First-principles data

r2SCAN gives Ni2Fe7Y3 (R-3m, rhombohedral) a formation energy of -0.05 eV/atom. r2SCAN gives SrMg7Ag5 (Imm2) a reflectance (450 nm) of 70 %, a reflectance (550 nm) of 81 %, a reflectance (633 nm) of 86 % and a reflectance (650 nm) of 87 %. r2SCAN gives NbGaF6 (P312, trigonal) an energy above hull of 75 meV/atom, a cohesive energy of 4.75 eV/atom and a density of 3.25 g/cm³. r2SCAN+rVV10 predicts that I-42d MgGeP2(101) on I-42d AgAlSe2(101), fit 3 (remark: this method missed its lab check) has a valence offset (film less substrate) of 0.18 eV and a conduction offset (film less substrate) of 0.09 eV. r2SCAN gives AuNaO2 (Cmcm, orthorhombic) a highest polar longitudinal frequency of 690 cm-1. r2SCAN predicts that Ti3SiN2 (P63/mmc) has a surface energy of the lowest termination of the easiest face at the N-rich limit of 1.63 J/m² and a work function of the lowest termination of the easiest face at the N-rich limit of 3.36 eV. r2SCAN predicts that Cu4Au3Si (P4/mmm, tetragonal) has a density of states within about 0.2 eV of the Fermi level of 0.282 states/eV per atom. r2SCAN gives ZnPtNb (P6_3/mmc, hexagonal) a mean Bader basin volume (Nb) of 13.7 Å³, a mean Bader basin volume (Pt) of 20.6 Å³ and a mean Bader basin volume (Zn) of 11.5 Å³. PET-OMAD-S+D3(BJ) (machine-learned potential) gives PbCa2Cl6 (P-31m, trigonal) (P-31m configuration, 33% heteroatomic pairs) a volume of 26.8 Å³/atom. r2SCAN+U predicts that CrIn2BaF8 (P-1, triclinic) has a bulk over shear modulus of 2.58, a longitudinal sound speed of 3.59 km/s, a transverse sound speed of 1.81 km/s, a mean sound speed of 2.03 km/s, a Debye temperature of 239 K and a minimum lattice thermal conductivity of 0.63 W/(m K). r2SCAN gives MoW6V (P4/mmm, tetragonal) a formation energy of -0.06 eV/atom. rVV10 predicts that a Ta-for-Sn substitution (TaSn) in Pt2SnHfSe8 (P-1, triclinic) (sublattice concentration 1/4) has a density of states within about 0.4 eV of the Fermi level of 0.236 states/eV per atom. r2SCAN predicts that IrAgFr2F6 (Fm-3m, cubic) has an energy above hull of 42 meV/atom, a density of 7.86 g/cm³ and a formation energy with spin-orbit coupling of -2.136 eV/atom. r2SCAN and r2SCAN+rVV10 gives CdIn4P4S (R3m) (remark: signs depend on the cell's orientation) a Pockels coefficient (r33) of -3.06 pm/V, a Pockels coefficient (r22) of 2.35 pm/V, a Pockels coefficient (r51) of 1.82 pm/V and a Pockels coefficient (r13) of 1.77 pm/V. SevenNet-l3i5 (machine-learned potential) predicts that YNi2Zn4 (I4/mmm) has a volume of 15.0 Å³/atom. r2SCAN+rVV10 predicts that MgV2O6(001)/ZnSiN2(100) has a work of separation of 1.20 J/m², a shortest distance across of 1.67 Å and an interface dipole of -0.775 eV. GW (G0W0 from r2SCAN) predicts that Ga2Sr2SiO7 (P2_1, monoclinic) has a theoretical least direct gap of 6.52 eV, a quasiparticle weight at valence top of 0.78, a quasiparticle weight at conduction bottom of 0.85, a theoretical band gap with spin-orbit coupling of 6.35 eV and a theoretical least direct gap with spin-orbit coupling of 6.52 eV. r2SCAN+rVV10 predicts that Cc Cu2SnS3(010) on P21/c LaTaO4(001) has a work of separation of 0.97 J/m², a shortest distance across of 2.01 Å and an interface dipole of 2.03 eV. r2SCAN gives InMgCl5 (Immm, orthorhombic) an onset of strong absorption (10 per μm) of 3.550 eV, a reflectance at 589 nm of 9.496 %, a refractive index at 589 nm of 1.891, an extinction coefficient at 589 nm of 0.000, a refractive index at 193 nm of 2.102 and an extinction coefficient at 193 nm of 0.847. r2SCAN gives a ZnZr6Sb2(11-21) slab (P-62m, hexagonal) a surface energy of 1.64 J/m2. HSE06 predicts that Zr3GeO8 (I-42m, tetragonal) (uniaxial strain ∥ [001]: +0.8%) has a theoretical smallest direct gap of 6.000 eV, an energy relative to the unstrained cell of 0.555 meV/atom and a uniaxial stress, positive in tension of 2.306 GPa. v2-sregTM predicts that ZnHg2CdTe4 (P3m1, trigonal) (remark: doubtful: the gap is so narrow that the bands may be inverted) has a hole mass (harmonic mean over directions) of 0.066 m_e. r2SCAN+rVV10 gives Rb2CaUSe4 (P2/m) a theoretical least direct gap of 0.72 eV and a theoretical band gap with spin-orbit coupling of 0.34 eV. r2SCAN predicts that Pt4Co3W2 (C2/m, monoclinic) has a site moments (W) of -0.20 μB.